Simulation summary

Compound	Space group	System	Theory	Result
CoNi<sub>5</sub>	P4/mmm	ε_[110] = +1.6%, uniaxial	DFT (LDA)	electronic density of states near the Fermi level (within about 0.2 eV) 1.445 states/eV per atom; spin polarization ratio near the Fermi energy -75.82 %; max. atomic spin moment m<sub>s</sub> 1.680 μ_B
TaIrCoZn	F-43m	-	PBEsol+SOC	electronic density of states near the Fermi level (within about 0.2 eV) 0.473 states/eV per atom; max. atomic spin moment m<sub>s</sub> 0.873 μ_B; largest single-atom μ<sub>orb</sub> (magnitude) 0.025 μ_B
SrAg<sub>2</sub>InGe	Imm2	-	HISS	electronic density of states near the Fermi level (within about 0.2 eV) 0.324 states/eV per atom
Cd<sub>2</sub>SeTe	P4/mmm	-	WC	electronic density of states near the Fermi level (within about 0.2 eV) 0.407 states/eV per atom; Fermi velocity averaged over the Fermi surface 4.517 10⁵ m/s